Calculated properties

DFT-r2SCAN predicts that CaMoMnP2 (I-4m2, tetragonal) (in the CaCrMnP2 lattice) (remark: doubtful: it relaxed to a cell whose proportions differ from the given one's by over 8%) has a density of states within about 0.2 eV of the Fermi energy of 0.507 states/eV per atom, a spin polarization around the Fermi energy of -5.19 % and a largest local magnetic moment (spin contribution) of 3.128 μ_B.

DFT (LDA) gives Li2PdGa (F-43m, cubic) a density of states within about 0.2 eV of the Fermi energy of 0.351 states/eV per atom and an average electron speed at the Fermi level of 8.703 10⁵ m/s.

r²SCAN+SOC gives Rh2PtSn (P4/mmm, tetragonal) a density of states within about 0.2 eV of the Fermi energy of 0.748 states/eV per atom and an average electron speed at the Fermi level of 3.576 10⁵ m/s.

rev-vdW-DF2 predicts that Bi3Se4 (R-3m, rhombohedral) (pressurized to 2 GPa) has a density of states within about 0.2 eV of the Fermi energy of 0.417 states/eV per atom.

SCAN gives Hf2MoCu (Fm-3m, cubic) a density of states within about 0.2 eV of the Fermi energy of 0.659 states/eV per atom and an average electron speed at the Fermi level of 4.357 10⁵ m/s.

DFT-PBEsol gives Ti5HfSb2 (P-4m2, tetragonal) (remark: doubtful: the average over energy may be far from the value at the Fermi level itself, and can even change the other way) a density of states within about 0.2 eV of the Fermi energy of 1.588 states/eV per atom.

r²SCAN+D3(BJ) predicts that HfMoPtS6 (P3m1) has a density of states within about 0.2 eV of the Fermi energy of 0.165 states/eV per atom.

DFT-r2SCAN gives the (001) facet of Au2Pd3Sn2 (C2/m, monoclinic) (13.0 Å slab) a density of states within about 0.2 eV of the Fermi energy of 0.367 states/eV per atom.

DFT-r2SCAN gives Ru2Co3Ga (Cmmm, orthorhombic) (in the Fe2Co3Ga lattice) a density of states within about 0.2 eV of the Fermi energy of 0.804 states/eV per atom, a spin polarization around the Fermi energy of -9.08 % and a largest local magnetic moment (spin contribution) of 1.428 μ_B.

HSE03+SOC predicts that HfIr2Ga (I4/mmm) has a density of states within about 0.2 eV of the Fermi energy of 0.193 states/eV per atom and an average electron speed at the Fermi level of 9.699 10⁵ m/s.

DFT-HSE06 gives a two-dimensional crystal of IrCo3Te8 (C2/m, monoclinic) (2-layer-thick film) a density of states within about 0.2 eV of the Fermi energy of 0.308 states/eV per atom.

DFT-r2SCAN predicts that a film with its surfaces parallel to the (100) planes of CaPdBi (around 11 Å in thickness, indices relative to the ordered structure's axes, outermost Bi exchanged for Sb) has a density of states within about 0.2 eV of the Fermi energy of 0.419 states/eV per atom.

DFT-HSE06 predicts that RuRh2Zn (P4/mmm, tetragonal) has a density of states within about 0.2 eV of the Fermi energy of 0.446 states/eV per atom and an average electron speed at the Fermi level of 6.111 10⁵ m/s.

r²SCAN+D3(BJ)-ATM+SOC predicts that NbPd2 (Immm) (+3% uniaxial strain along [100]) has a density of states within about 0.2 eV of the Fermi energy of 0.593 states/eV per atom and an average electron speed at the Fermi level of 5.146 10⁵ m/s.

DFT (LDA) gives CdAlF6 (R-3, rhombohedral) a density of states within about 0.2 eV of the Fermi energy of 1.232 states/eV per atom.

DFT-r2SCAN predicts that ScMn2 (Fd-3m, cubic) (remark: doubtful: the run may have ended in a false, metastable or unconverged electronic or spin state) has a density of states within about 0.2 eV of the Fermi energy of 1.374 states/eV per atom, a spin polarization around the Fermi energy of -17.94 % and a largest local magnetic moment (spin contribution) of 1.264 μ_B.

DFT-r2SCAN predicts that AgAuO2 (Pmmm, orthorhombic) has a density of states within about 0.2 eV of the Fermi energy of 0.179 states/eV per atom, an average electron speed at the Fermi level of 2.956 10⁵ m/s, a free-carrier plasma energy averaged over all directions of 1.698 eV and a product of resistivity and electron mean free path, averaged over directions of 57.50 10⁻¹⁶ Ω m².

DFT-r2SCAN predicts that Si2C (I-4m2, tetragonal) has a density of states within about 0.2 eV of the Fermi energy of 0.113 states/eV per atom.

DFT-r2SCAN gives CoNiCu3 (Imm2) (+1.8% shear strain between [001] and [010]) a density of states within about 0.2 eV of the Fermi energy of 0.522 states/eV per atom, a spin polarization around the Fermi energy of -31.99 %, a largest local magnetic moment (spin contribution) of 1.963 μ_B, an energy relative to the unstrained structure of 1.192 meV per atom and a σ_shear of 1.869 GPa.

r²SCAN+rVV10 gives Mo3C (Immm, orthorhombic) a density of states within about 0.2 eV of the Fermi energy of 0.673 states/eV per atom and an average electron speed at the Fermi level of 4.591 10⁵ m/s.

DFT (LDA) predicts that ZrScInAl (I4/mmm) has a density of states within about 0.2 eV of the Fermi energy of 0.874 states/eV per atom.

N12 gives the (100) facet of CaAg3In (I4mm, tetragonal) (10.3 Å slab) a density of states within about 0.2 eV of the Fermi energy of 0.523 states/eV per atom.

DFT-r2SCAN predicts that CeAuOS (Cmme, orthorhombic) has a density of states within about 0.2 eV of the Fermi energy of 1.805 states/eV per atom, a spin polarization around the Fermi energy of 87.38 % and a largest local magnetic moment (spin contribution) of 0.729 μ_B.

DFT-PBEsol gives the (010) facet of Mg2Cu (Fddd, orthorhombic) (6.7 Å slab) a density of states within about 0.2 eV of the Fermi energy of 0.522 states/eV per atom.

r²SCAN+D3(BJ) gives MgAg6Al (P4/mmm, tetragonal) a density of states within about 0.2 eV of the Fermi energy of 0.263 states/eV per atom.

DFT-r2SCAN predicts that Ta2Ti5 (C2/m) has a density of states within about 0.2 eV of the Fermi energy of 1.783 states/eV per atom.

v2-sregTM gives RePd5Si (P4/mmm) a density of states within about 0.2 eV of the Fermi energy of 0.709 states/eV per atom, a spin polarization around the Fermi energy of 45.00 % and a largest local magnetic moment (spin contribution) of 1.913 μ_B.

DFT (LDA) gives Nb6PdPt (Pm-3) (remark: doubtful) a density of states within about 0.2 eV of the Fermi energy of 1.218 states/eV per atom.

optB86b-vdW predicts that Au4AgIn (C2/m, monoclinic) (uniaxially strained by +0.8% along [001]) has a density of states within about 0.2 eV of the Fermi energy of 0.319 states/eV per atom.

DFT-PBEsol gives MgYCuZn (F-43m, cubic) a density of states within about 0.2 eV of the Fermi energy of 0.534 states/eV per atom, an average electron speed at the Fermi level of 5.220 10⁵ m/s, a Hill shear modulus of 35.17 GPa, a Hill Young's modulus EH of 90.82 GPa, a second-order elastic constant C11 of 107.0 GPa and a second-order elastic constant C12 of 55.20 GPa.

DFT (LDA) gives SrLuZn2Ga2 (P-3m1, trigonal) a density of states within about 0.2 eV of the Fermi energy of 0.392 states/eV per atom.

DFT-PBEsol predicts that BaEuCu2Se2F2 (P4mm) has a density of states within about 0.2 eV of the Fermi energy of 0.970 states/eV per atom, a spin polarization around the Fermi energy of 99.00 % and a largest local magnetic moment (spin contribution) of 6.624 μ_B.